Calculated properties

Task: estimate the GGA-PBEsol result for a P dopant on an O site (P_{O}) (4-fold site) in fergusonite LuTaO4 [C2/c] (P doping level: 3.12%).
Answer: total magnetization of the cell 1 μB and largest atomic spin magnetic moment 0.383 μB

Q: What does BEEF-vdW give for a Cu dopant on a Sn site (Cu_{Sn}) in Sn2TiO4 [P4_2/mbc] (1-in-8 replacement) (remark: doubtful)?
A: The total magnetization of the cell is 0.491 μB and the largest atomic spin magnetic moment is 0.304 μB.

Q: What does r2SCAN+rVV10 give for a Br dopant on an I site (Br_{I}) (site 1 of 4) in Rb2FeI4 [P2_1] (1-in-16 replacement)?
A: The total magnetization of the cell is 16 μB and the largest atomic spin magnetic moment is 3.511 μB.

Task: estimate the HISS result for a Cd dopant on a vanadium site (Cd_{V}) in MgV2O4 [I4_1/amd] (1-in-8 replacement).
Answer: total magnetization of the cell 1 μB and largest atomic spin magnetic moment 1.673 μB

Q: What does r²SCAN give for Hf substituting for Cu in delafossite ScCuO2 [R-3m] (1 in 7)?
A: The total magnetization of the cell is 1 μB and the largest atomic spin magnetic moment is 0.195 μB.

Q: What does r2SCAN+D3(BJ)-ATM give for Ti substituting for In in CuInTe2 [I-42d] (1 in 10)?
A: The total magnetization of the cell is 1 μB and the largest atomic spin magnetic moment is 0.965 μB.

Task: estimate the r²SCAN result for a Zn dopant on a Sn site (Zn_{Sn}) in Ca2SnO4 [Pbam] (1-in-4 replacement).
Answer: total magnetization of the cell 2 μB and largest atomic spin magnetic moment 0.300 μB

Task: estimate the r²SCAN result for a Sb dopant on a Te site (Sb_{Te}) (site 3 of 4) in MgCd5S2Te4 [P3m1] (1-in-12 replacement) (remark: doubtful: the moment doesn't fit the electron count, so bands are partly filled on this k-mesh).
Answer: total magnetization of the cell 0.555 μB and largest atomic spin magnetic moment 0.144 μB

Q: What does HLE17 give for the neutral I vacancy (V_{I}) in Cu2ZnI4 [I-42m] (supercell of 35 atoms)?
A: The total magnetization of the cell is 1 μB and the largest atomic spin magnetic moment is 0.337 μB.

Q: What does r²SCAN give for the neutral B vacancy (V_{B}) in MgB2C2 [Pnnm] (supercell of 60 atoms)?
A: The total magnetization of the cell is 1 μB and the largest atomic spin magnetic moment is 0.234 μB.

Task: estimate the r2SCAN+D3(BJ) result for an Al dopant on a C site (Al_{C}) in Ba3RhC3N3 [P6_3/m] (1-in-12 replacement) (remark: doubtful).
Answer: total magnetization of the cell 1 μB

Task: estimate the GGA-PBEsol result for Se substituting for I in Rb3OI [Pm-3m] (1 in 8).
Answer: total magnetization of the cell 1 μB and largest atomic spin magnetic moment 0.132 μB

Task: estimate the r²SCAN result for a Bi dopant on a Pu site (Bi_{Pu}) in Rb2PuCl6 [P-3m1] (Bi doping level: 25%) (remark: doubtful: the moment doesn't fit the electron count, so bands are partly filled on this k-mesh).
Answer: total magnetization of the cell 11.17 μB and largest atomic spin magnetic moment 3.937 μB

Q: What does r²SCAN give for a neutral interstitial Li atom (Li_{i}) in Mg4HfSnO8 [F-43m] (supercell of 28 atoms) (remark: doubtful)?
A: The total magnetization of the cell is 0.111 μB and the largest atomic spin magnetic moment is 0.018 μB.

Task: estimate the vdW-DF result for a neutral Ga vacancy in PdCuGaO4 [Imma] (28-atom cell).
Answer: total magnetization of the cell 3 μB and largest atomic spin magnetic moment 0.399 μB

Task: estimate the r2SCANh result for a Cu dopant on a Zn site (Cu_{Zn}) (site 3 of 4) in Cd3Zn4O7 [Cm] (1-in-12 replacement).
Answer: total magnetization of the cell 1 μB and largest atomic spin magnetic moment 0.718 μB

Task: estimate the r2SCAN+D4 result for an As dopant on a S site (As_{S}) (site 5 of 6) in Zn4S3Te [Cm] (1-in-12 replacement) (remark: doubtful).
Answer: total magnetization of the cell 0.357 μB and largest atomic spin magnetic moment 0.106 μB

Task: estimate the GGA-PBEsol result for a Be dopant on a Ga site (Be_{Ga}) (4-fold site) in monoclinic Ga2O3 (1-in-16 replacement).
Answer: total magnetization of the cell 1 μB and largest atomic spin magnetic moment 0.159 μB

Task: estimate the GGA-PBEsol result for an As dopant on an O site (As_{O}) in ilmenite-type MgTiO3 (1-in-24 replacement).
Answer: total magnetization of the cell 1 μB and largest atomic spin magnetic moment 0.352 μB

Task: estimate the optB88-vdW result for a Mo dopant on a Ti site (Mo_{Ti}) in LT-TiPtGe (1-in-8 replacement) (remark: doubtful: the moment doesn't fit the electron count, so bands are partly filled on this k-mesh).
Answer: total magnetization of the cell 1.78 μB and largest atomic spin magnetic moment 1.153 μB

Task: estimate the LDA result for a neutral Cd vacancy in OsCd2C6N6 [P-31m] (30-atom cell).
Answer: total magnetization of the cell 1.998 μB and largest atomic spin magnetic moment 0.521 μB

Q: What does r²SCAN give for the neutral N vacancy (V_{N}) (site 2 of 2) in Al4N3P [Cmc2_1] (supercell of 48 atoms)?
A: The total magnetization of the cell is 1 μB and the largest atomic spin magnetic moment is 0.054 μB.

Q: What does N12-SX give for a Br dopant on a S site (Br_{S}) (5-fold site) in Mn2SnS4 [Cmmm] (1-in-16 replacement) (remark: doubtful)?
A: The total magnetization of the cell is 0.249 μB and the largest atomic spin magnetic moment is 4.323 μB.

Q: What does r²SCAN give for a Hf dopant on a Ta site (Hf_{Ta}) in VTaO4 [I4_1md] (1-in-6 replacement)?
A: The total magnetization of the cell is 11 μB and the largest atomic spin magnetic moment is 1.631 μB.

Q: What does LDA give for the neutral Cu vacancy (V_{Cu}) in Ca3Mg2Cu2P4 [P-3m1] (supercell of 33 atoms) (remark: doubtful)?
A: The total magnetization of the cell is 0.009 μB and the largest atomic spin magnetic moment is 0.001 μB.

Task: estimate the r2SCAN+D3(BJ) result for an I dopant on a Te site (I_{Te}) in Cu3NbS2Te2 [Cmm2] (1-in-8 replacement).
Answer: total magnetization of the cell 1 μB and largest atomic spin magnetic moment 0.403 μB

Q: What does r²SCAN give for neutral Mo on the I site (Mo_{I}) (site 2 of 4) in MoI3 [Pmmn] (supercell of 32 atoms)?
A: The total magnetization of the cell is 1 μB and the largest atomic spin magnetic moment is 2.223 μB.

Task: estimate the GGA-PBEsol result for a Mo dopant on a Cr site (Mo_{Cr}) (4-fold site) in MgCr5Se8 [I-4m2] (1-in-10 replacement).
Answer: total magnetization of the cell 31.98 μB and largest atomic spin magnetic moment 3.600 μB

Task: estimate the SCAN+rVV10 result for the neutral Sc vacancy (V_{Sc}) in ScMnAlS4 [Imma] (supercell of 28 atoms) (remark: doubtful).
Answer: total magnetization of the cell 0.014 μB and largest atomic spin magnetic moment 4.068 μB

Task: estimate the r2SCAN-L result for the neutral vanadium vacancy (Vac_{V}) (site 1 of 2) in MgV2HfO6 [R3] (supercell of 40 atoms).
Answer: total magnetization of the cell 11 μB and largest atomic spin magnetic moment 1.791 μB

Q: What does r2SCAN+rVV10 give for a Ti dopant on a Cu site (Ti_{Cu}) in wurtzite-stannite MgCu2SiS4 (1-in-8 replacement)?
A: The total magnetization of the cell is 3 μB and the largest atomic spin magnetic moment is 1.726 μB.

Task: estimate the PBEsol+SOC result for Ta substituting for W in HfW2O8 [P-3m1] (1 in 6).
Answer: total magnetization of the cell 0.998 μB, largest atomic spin magnetic moment 0.473 μB and largest magnitude of the atomic orbital moment μL 0.184 μB